First-principles data

[SevenNet-l3i5 (machine-learned potential)] AuGaS₂ in I4̄2m: unit cell volume (Z = 4) = 397.2 Å³
[SevenNet-0 (machine-learned potential)] GeSi₃O₈ in C2/m: unit cell volume = 202.2 Å³, number of formula units Z = 2, volume per atom = 8.426 Å³
[PBEsol] SrMgZn2Ge2 in P-3m1: unit cell volume (6 atoms) = 121.0 Å³
[r²SCAN] C₆H₂₈N₆S₆Pb₂ in P1̄ (remark: doubtful: the cell isn't fully relaxed): unit cell volume (96 atoms) = 1095 Å³
[PBEsol] ZrGeO4 in I41/amd: unit cell volume (24 atoms) = 281.8 Å³
[r2SCAN+rVV10] Sr4ZnAu in P4/mmm: unit cell volume = 224.4 Å³, number of atoms in the cell = 6, volume per atom = 37.41 Å³
[N12] Cs₄K₂SbP in P6̄m2: unit cell volume = 371.5 Å³, number of atoms in the cell = 8
[PET-OMat-S (machine-learned potential)] Ti₆Cu₂RuZn₃ in Cmmm: unit cell volume = 362.0 Å³, number of atoms in the cell = 24
[PBEsol] Bi₂O₂Te in Fmmm: unit cell volume (20 atoms) = 397.7 Å³
[SevenNet-0 (machine-learned potential)] high-temperature Na₂Ti₃Cl₈: unit cell volume (hexagonal axes) = 928.2 Å³, number of formula units Z = 3
[r2SCAN+U+rVV10] V₂SCl₃ in C2/c: unit cell volume = 473.8 Å³, number of formula units Z = 4
[PET-MAD-S 1.6 (machine-learned potential)] HfZrN₂ in Amm2: unit cell volume = 94.16 Å³, number of formula units Z = 2, volume per atom = 11.77 Å³
[r²SCAN] Zn₂Pt₃O₈ in P4₃32: unit cell volume = 610.0 Å³, number of atoms in the cell = 52, volume per atom = 11.73 Å³
[PBEsol] Na in Im3̄m: unit cell volume = 72.50 Å³, number of atoms in the cell = 2
[r²SCAN] Co2As in Amm2: unit cell volume = 218.0 Å³, number of formula units Z = 6
[PBEsol] ZrVCSi in R3m: unit cell volume (hexagonal axes, 12 atoms) = 162.1 Å³
[PBEsol] Ti₃Pd₂PtGe₂Si in Amm2: unit cell volume (18 atoms) = 269.7 Å³
[r²SCAN] YTi2O4 in Cmcm: unit cell volume = 308.0 Å³, number of formula units Z = 4
[r2SCAN+U] Nb₂MoO₆ in C2/m: unit cell volume = 196.2 Å³, number of formula units Z = 2
[r2SCAN+rVV10] NbWMo₂ in Immm: unit cell volume (8 atoms) = 128.9 Å³
[r²SCAN] YAl in Cmcm: unit cell volume (8 atoms) = 198.6 Å³, volume per atom = 24.83 Å³
[PBEsol] ZrNiGe in Pnma: unit cell volume = 182.7 Å³, number of formula units Z = 4, volume per atom = 15.22 Å³
[MACE-MPA-0+D3(BJ) (machine-learned potential)] B₂S₃ in P3₁21: unit cell volume = 267.5 Å³, number of atoms in the cell = 15
[N12] PbSi4GeC4 in Cm: unit cell volume = 259.9 Å³, number of atoms in the cell = 20, volume per atom = 13.00 Å³